{"formula": "trigonal hafnium oxide (Hf2O)", "sg": "No. 164", "xc": "PBEsol", "remark": "without LO-TO splitting", "top optical phonon [cm⁻¹]": 421}